{"compound": "substitutional Sn on the Si site at the WSi2(110)/Si(111) interface", "system": "1.95×10¹⁴/cm²", "method": "hybrid DFT (HSE06)", "remark": "the contact is strongly strained; an idealized interface; the same calculation in r2SCAN failed its lab check", "interface segregation energy E_seg with respect to bulk Si [eV]": -0.30, "interface segregation energy with respect to a bulk-like site in WSi2 [eV]": -2.42, "energy to move the dopant from the silicon interior to the WSi2 interior [eV]": 2.12}
{"compound": "As2Na2V", "space_group": "Ibam", "method": "DFT (r2SCAN)", "hole effective mass along the c axis [m_e]": 0.14}
{"compound": "HfNb11", "space_group": "Cmmm", "method": "DFT (r2SCAN)", "L* value": 77, "CIELAB a*": 4, "yellowness (b*)": -3, "CIELAB chroma C*": 5}
{"compound": "Ta2NbRh", "space_group": "P42/mmc", "method": "DFT (r2SCAN)", "remark": "metallic, and in good metals electrons carry most of the heat", "bulk/shear modulus ratio": 2.09, "vl [km/s]": 5.26, "transverse sound velocity [km/s]": 2.84, "average acoustic velocity [km/s]": 3.17, "Debye temperature TD [K]": 367, "minimum lattice thermal conductivity [W/m·K]": 0.92}
{"compound": "GeNi2Sc", "space_group": "Cmcm", "method": "DFT (r2SCAN)", "optical reflectivity R at 450 nm [%]": 52, "optical reflectivity R at 550 nm [%]": 51, "optical reflectivity R at 633 nm [%]": 50, "optical reflectivity R at 650 nm [%]": 51}
{"compound": "antifluorite Cl6K2Pt", "system": "Pt-site vacancy", "method": "r2SCAN+rVV10 with HSE06 band edges", "(2-/-) CTL above the VBM [eV]": 2.61, "(2-/-) CTL below the CBM [eV]": 0.45}
{"compound": "HfPd6Zn5", "space_group": "Cmmm", "method": "DFT (r2SCAN)", "λ_dip (reflectance) [nm]": 470, "dip reflectance [%]": 49}
{"compound": "C10H20N6NiO8S2", "space_group": "P-1", "method": "r2SCAN+rVV10", "nearest-neighbour bond length d(N–H) [Å]": 1.02, "nearest-neighbour bond length d(O–H) [Å]": 1.05, "nearest-neighbour bond length d(C–H) [Å]": 1.09, "nearest-neighbour bond length d(C–O) [Å]": 1.24, "nearest-neighbour bond length d(C–N) [Å]": 1.32, "nearest-neighbour bond length d(C–S) [Å]": 1.72}